DFT results

Sr2PtCuP2 (Amm2) | GAM | unit cell volume: 261.7 Å³ | number of atoms in the cell: 12
WTeO3Se3 (Cmm2) | LDA | cell volume V: 403.9 Å³ | number of formula units Z: 2
AlNO4 (P3221, No. 154) | MACE-MPA-0 (machine-learned potential) | unit cell volume (Z = 3): 184.9 Å³
zinc manganese oxide ZnMnO2 (Pna21, No. 33) | PBE+U | unit cell volume (Z = 4): 210.1 Å³
AlInPSb (R3m, No. 160) | PBE | unit cell volume (hexagonal axes): 336.5 Å³ | number of formula units Z: 3
ScCuSTe (C2/m) | PBEsol | unit cell volume: 335.2 Å³ | number of formula units Z: 4
InHO (P-1, No. 2) | SevenNet-0+D3(BJ) (machine-learned potential) | volume of the conventional unit cell: 90.13 Å³ | number of formula units Z: 2 | volume per atom: 15.02 Å³
ordered Ga0.2Al0.8As0.8P0.2 (I-4, No. 82) | GFN1-xTB (tight binding) | volume of the conventional unit cell: 439.2 Å³ | number of atoms in the cell: 20
niobium sulfide Nb2S (Fmm2, No. 42) | r2SCAN+D4 | conventional cell volume: 200.0 Å³ | number of atoms in the cell: 12
intermetallic Ti4WCo3 (P4/mmm, No. 123) | r2SCAN+rVV10 | unit cell volume: 108.5 Å³ | number of atoms in the cell: 8 | volume per atom: 13.56 Å³
V6Pd3NiAg2 (C2/m) | HSE06 | volume of the conventional unit cell: 335.4 Å³ | number of atoms in the cell: 24 | volume per atom: 13.97 Å³
TaAl2 (P4/mmm) | PET-OMat-S (machine-learned potential) | cell volume: 64.66 Å³ | number of formula units Z: 1
indium aluminum antimonide In5Al2Sb7 (I-4m2, No. 119) | r2SCAN | unit cell volume: 937.9 Å³ | number of atoms in the cell: 28
GeSiO4 (Cmmm, No. 65) | N12 | cell volume V: 100.8 Å³ | number of formula units Z: 2
SnPb2Se2Te (P3m1, No. 156) | r2SCAN | conventional cell volume (Z = 1): 183.3 Å³
marcasite-type OsAs2 | MACE-MPA-0+D3(BJ) (machine-learned potential) | unit cell volume (6 atoms): 100.6 Å³